r2SCAN predicts that orthorhombic La<sub>3</sub>Ru<sub>8</sub>B<sub>6</sub> [No. 69] has an average Bader volume of La of 19.1 Å^3, an average Bader volume of Ru of 16.0 Å^3 and an average Bader volume of B of 8.8 Å^3.

HSE12s predicts that a (11-20) slab of trigonal VHfNbC<sub>3</sub> [No. 156] (4.7 Å film) (remark: doubtful: it includes the strain energy of another functional's geometry) has a surface energy of 3.58 J m⁻².

r2SCAN gives orthorhombic LaFe<sub>2</sub>Al<sub>10</sub> [No. 63] a largest local moment of 1.30 μ_B, a net magnetization of 0.00 T, an abs(P(E<sub>F</sub>)) of 0.00 % and a lowest energy among non-FM spin configurations, referenced to FM of -15 meV per magnetic atom.

r²SCAN+rVV10 predicts that monoclinic ZnSeO<sub>3</sub>·H<sub>2</sub>O [No. 14] (remark: without LO-TO splitting) has an ω<sub>max</sub>(Γ) of 3551 1/cm.

HSE12 gives Cl incorporated on the S sublattice (Cl<sub>S</sub>) in rhombohedral BaCu<sub>3</sub>S<sub>3</sub> [No. 148] (1 in 12) (remark: doubtful: the average over energy may be far from the value at the Fermi level itself, and can even change the other way) a density of electronic states g(E) within roughly 0.4 eV on either side of the Fermi level of 0.326 states/eV per atom.

rVV10 predicts that SnBi2Se2Te2 [R3m] (-1.6% biaxial strain in the (0001) plane) has a lowest optical-branch frequency at the BZ center (negative for an imaginary mode) of 30.25 1/cm.

r2SCAN gives cubic PdSbAs [No. 198] an unscreened Drude ħω_p of 2.55 eV, a ħω of the lowest plasmon of 17.64 eV, a fraction of incident sunlight absorbed by an opaque specimen of 41 %, a luminous transmittance T<sub>lum</sub> for a 10 nm thin film of 13 % and an interband ε<sub>2</sub> averaged over 800–2500 nm of 32.

r2SCAN gives orthorhombic Ba<sub>2</sub>Au<sub>3</sub>Ga [No. 69] an average Bader volume of Ba of 27.1 Å^3, an average Bader volume of Au of 31.1 Å^3 and an average Bader volume of Ga of 22.8 Å^3.

HSE06 predicts that orthorhombic Ca<sub>3</sub>RuN<sub>3</sub> [No. 63] has a magnitude of the largest Ru magnetic moment within atomic spheres of 0.43 μ_B and a magnitude of the largest N magnetic moment within atomic spheres of 0.13 μ_B.

r2SCAN predicts that orthorhombic La<sub>3</sub>ScS<sub>6</sub> [No. 58] has an energy above the convex hull of 2 meV per atom, a cohesive energy of 5.81 eV atom⁻¹ and a theoretical density of 4.58 g cm⁻³.

r²SCAN+U gives trigonal K<sub>3</sub>WCl<sub>2</sub>F<sub>6</sub> [No. 164] an energy above the convex hull of 34 meV per atom and a theoretical density of 3.36 g cm⁻³.

r2SCAN gives rhombohedral Sc<sub>3</sub>NbAl<sub>8</sub> [No. 160] a 3d orbital population per Sc atom (occupied states) of 1.9, an occupied Sc 3d band centre relative to E<sub>F</sub> of -1.59 eV, a 4d orbital population per Nb atom (occupied states) of 4.4, an occupied Nb 4d band centre relative to E<sub>F</sub> of -1.69 eV, a 3p orbital population per Al atom (occupied states) of 2.4 and an occupied Al 3p band centre relative to E<sub>F</sub> of -3.69 eV.

r²SCAN+U predicts that brownmillerite-type Sr<sub>2</sub>MnAlO<sub>5</sub> has a normalized volume derivative of the magnetic moment, (V/M)(dM/dV) of 0.21 and a K of 129 GPa.

HSE06 predicts that V<sub>N</sub>-mediated O<sub>N</sub> diffusion in hexagonal BN (doubly positive) (remark: The guest and the vacancy have formal charges of one sign, so they may repel, and be kept together only by the definition; At the highest saddle the closed shell isn't the lowest electronic state; this method missed its lab check) has a hopping barrier within the (0 0 1) plane of 6.15 eV.

r²SCAN + SOC gives monoclinic Cu<sub>2</sub>HgGeSeS<sub>3</sub> [No. 8] (remark: The undoped crystal's own electrons and holes change the coefficient by 10 μV/K or more up to 10¹⁸ per cm³ at 300 K, up to 10¹⁹ at 600 K and up to 10²⁰ at 900 K, and the second set's often at heavier doping and lower temperature too. Those values, of which some even have their sign reversed, hang on the gap, and on giving electrons and holes the same relaxation time. r2SCAN usually makes a gap too narrow. HSE06 gives these bands a gap of 0.95 eV) an electrical conductivity divided by relaxation time (undoped, third-best conducting axis, 300 K) of 0.020 ×10¹⁸ per Ω m s, an electrical conductivity divided by relaxation time (undoped, third-best conducting axis, 600 K) of 0.45 ×10¹⁸ per Ω m s and an electrical conductivity divided by relaxation time (undoped, third-best conducting axis, 900 K) of 1.6 ×10¹⁸ per Ω m s.

r²SCAN+rVV10 gives monoclinic PtAgSb<sub>6</sub> [No. 12] a main component V<sub>zz</sub> of the EFG tensor at Ag of 2.72 ×10²¹ V/m².